Simulation summary

1. AgCu (#221): SCAN volume per atom 14.2 Å^3/atom
2. Zr5Sb3P (#193), (10-12) surface: DFT-r2SCAN surface energy σ 1.21 J m-2